Task: estimate the r2SCAN result for tetragonal KCu2Se2 in I4/mmm.
Answer: r2SCAN resistivity of a square wire of width 8 nm at room temperature 50.0 μΩ-cm

Q: What does r2SCAN give for tetragonal ScMgSn in I4/mmm?
A: The r2SCAN resistivity of a square wire of width 8 nm at room temperature is 40.8 μΩ-cm.

Task: estimate the r2SCAN result for hexagonal Cu5Al in P-62m.
Answer: r2SCAN resistivity of a square wire of width 8 nm at room temperature 11.3 μΩ-cm

Task: estimate the r2SCAN result for WGeSi in P4/nmm.
Answer: r2SCAN resistivity of a square wire of width 8 nm at room temperature 34.1 μΩ-cm

Task: estimate the r2SCAN result for hexagonal CsK2 in P63/mmc.
Answer: r2SCAN resistivity of a square wire of width 8 nm at room temperature 31.8 μΩ-cm

Q: What does r2SCAN give for hexagonal BaPdC3 in P6/mmm?
A: The r2SCAN resistivity of a square wire of width 8 nm at room temperature is 18.3 μΩ-cm.

Q: What does r2SCAN give for orthorhombic Ti3N2 in Immm?
A: The r2SCAN resistivity of a square wire of width 8 nm at room temperature is 21.9 μΩ-cm.

Task: estimate the r2SCAN result for hexagonal YPt3H in P63/mmc.
Answer: r2SCAN resistivity of a square wire of width 8 nm at room temperature 14.6 μΩ-cm